Calculated properties

[DFT-HSE06] CrTiWO6 (No. 102): computed least direct gap = 1.10 eV
[DFT-HSE06] BeScB3O7 (No. 20): computed least direct gap = 6.34 eV, density = 3.43 g/cm³, energy above competing phases = 36 meV/atom